Calculated properties

orthorhombic IrSr (space group Cmcm) was studied in r²SCAN, where its product of resistivity and electron mean free path along the least favourable axis equals 36.2 ×10⁻¹⁶ Ω m².

hexagonal BaPdZn (space group P6<sub>3</sub>/mmc) was studied in r²SCAN, where its product of resistivity and electron mean free path along the least favourable axis equals 26.8 ×10⁻¹⁶ Ω m².

Within r²SCAN+rVV10, orthorhombic BiNiTi (space group Pmma) is found to have a product of resistivity and electron mean free path along the least favourable axis of 102 ×10⁻¹⁶ Ω m².

hexagonal Ca<sub>2</sub>Cu<sub>6</sub>Sr (space group P6/mmm) was studied in r²SCAN, where its product of resistivity and electron mean free path along the least favourable axis equals 18.9 ×10⁻¹⁶ Ω m².

tetragonal AuFe<sub>2</sub>Pt<sub>9</sub> (space group P4/mmm) was studied in r²SCAN, where its product of resistivity and electron mean free path along the least favourable axis equals 13.7 ×10⁻¹⁶ Ω m² and its degree of transport spin polarisation equals 27 %.

Within r²SCAN, Mg6InSn12 (space group R-3) is found to have a product of resistivity and electron mean free path along the least favourable axis of 15.4 ×10⁻¹⁶ Ω m².

monoclinic Cu<sub>2</sub>OSc<sub>6</sub> (space group P2<sub>1</sub>/c) was studied in r²SCAN, where its product of resistivity and electron mean free path along the least favourable axis equals 508 ×10⁻¹⁶ Ω m².

trigonal FeO<sub>6</sub>Pt<sub>2</sub> (space group P-31m) was studied in r²SCAN, where its product of resistivity and electron mean free path along the least favourable axis equals 69.4 ×10⁻¹⁶ Ω m² and its degree of transport spin polarisation equals -98 %.

Within r²SCAN, monoclinic NiSbZr<sub>2</sub> (space group P2<sub>1</sub>/m) is found to have a product of resistivity and electron mean free path along the least favourable axis of 47.4 ×10⁻¹⁶ Ω m².

monoclinic C<sub>3</sub>Mo<sub>2</sub>Sc<sub>4</sub>Sn<sub>3</sub> (space group C2/c) was studied in r²SCAN, where its product of resistivity and electron mean free path along the least favourable axis equals 66.5 ×10⁻¹⁶ Ω m².

tetragonal AlPt<sub>4</sub>Sc<sub>2</sub>Si<sub>3</sub> (space group P-4m2) was studied in r²SCAN, where its product of resistivity and electron mean free path along the least favourable axis equals 15.9 ×10⁻¹⁶ Ω m².

tetragonal Cu<sub>8</sub>Sn (space group I4/mmm) was studied in r²SCAN, where its product of resistivity and electron mean free path along the least favourable axis equals 9.28 ×10⁻¹⁶ Ω m².

Within r²SCAN, tetragonal B<sub>2</sub>FeRu<sub>5</sub>Zr<sub>2</sub> (space group P4/mbm) is found to have a product of resistivity and electron mean free path along the least favourable axis of 30.8 ×10⁻¹⁶ Ω m².

Within r²SCAN, PdPt2Cu2 (space group Cmmm) is found to have a product of resistivity and electron mean free path along the least favourable axis of 13.4 ×10⁻¹⁶ Ω m².

Within r²SCAN, Ag13In5 (space group Pm) is found to have a product of resistivity and electron mean free path along the least favourable axis of 16.2 ×10⁻¹⁶ Ω m².

Within r²SCAN+rVV10, Ag2BeSnTe4 (space group I-42m) is found to have a product of resistivity and electron mean free path along the least favourable axis of 520 ×10⁻¹⁶ Ω m².

Within r²SCAN, tetragonal Fe<sub>2</sub>Ir<sub>6</sub>Zn (space group P4<sub>2</sub>/mnm) is found to have a product of resistivity and electron mean free path along the least favourable axis of 16.9 ×10⁻¹⁶ Ω m² and a degree of transport spin polarisation of -9 %.

orthorhombic Ir<sub>5</sub>Si<sub>4</sub>Sr<sub>2</sub> (space group Fmmm) was studied in r²SCAN, where its product of resistivity and electron mean free path along the least favourable axis equals 45.9 ×10⁻¹⁶ Ω m².

tetragonal GaScTa (space group P4/nmm) was studied in r²SCAN, where its product of resistivity and electron mean free path along the least favourable axis equals 199 ×10⁻¹⁶ Ω m².

Within r²SCAN, hexagonal GaZnZr (space group P-6m2) is found to have a product of resistivity and electron mean free path along the least favourable axis of 25.9 ×10⁻¹⁶ Ω m².

Ni9Al2As (space group P4/mmm) was studied in r²SCAN, where its product of resistivity and electron mean free path along the least favourable axis equals 89.8 ×10⁻¹⁶ Ω m².

Within r²SCAN, V12AuGa3 (space group Pmmm) is found to have a product of resistivity and electron mean free path along the least favourable axis of 25.8 ×10⁻¹⁶ Ω m².

Within r²SCAN, rhombohedral Co<sub>8</sub>Mg<sub>3</sub>Zr (space group R3m) is found to have a product of resistivity and electron mean free path along the least favourable axis of 16.1 ×10⁻¹⁶ Ω m² and a degree of transport spin polarisation of 43 %.

Within r²SCAN, Sc5Ni4Cu (space group P4/mmm) is found to have a product of resistivity and electron mean free path along the least favourable axis of 11.0 ×10⁻¹⁶ Ω m².

Within r²SCAN, tetragonal AcB<sub>2</sub>CoFe (space group I-4m2) is found to have a product of resistivity and electron mean free path along the least favourable axis of 30.3 ×10⁻¹⁶ Ω m² and a degree of transport spin polarisation of 43 %.

Y3ScSe4 (space group Cmmm) was studied in r²SCAN, where its product of resistivity and electron mean free path along the least favourable axis equals 11.6 ×10⁻¹⁶ Ω m².

Ba2Pd6AlGe (space group C2/m) was studied in r²SCAN, where its product of resistivity and electron mean free path along the least favourable axis equals 35.4 ×10⁻¹⁶ Ω m².

hexagonal Hf<sub>2</sub>IrTi<sub>3</sub> (space group P6<sub>3</sub>/mmc) was studied in r²SCAN, where its product of resistivity and electron mean free path along the least favourable axis equals 18.4 ×10⁻¹⁶ Ω m² and its degree of transport spin polarisation equals -42 %.

orthorhombic Ni<sub>3</sub>Sn<sub>5</sub>Sr<sub>2</sub> (space group Ibam) was studied in r²SCAN, where its product of resistivity and electron mean free path along the least favourable axis equals 23.9 ×10⁻¹⁶ Ω m².

orthorhombic Mg<sub>4</sub>Sn<sub>3</sub> (space group Immm) was studied in r²SCAN, where its product of resistivity and electron mean free path along the least favourable axis equals 12.7 ×10⁻¹⁶ Ω m².

Within r²SCAN+rVV10, rhombohedral Ca<sub>2</sub>LaSi<sub>2</sub>Zn<sub>2</sub> (space group R-3m) is found to have a product of resistivity and electron mean free path along the least favourable axis of 36.6 ×10⁻¹⁶ Ω m².

Within r²SCAN, Ba4IrAg3 (space group Pm) is found to have a product of resistivity and electron mean free path along the least favourable axis of 30.1 ×10⁻¹⁶ Ω m².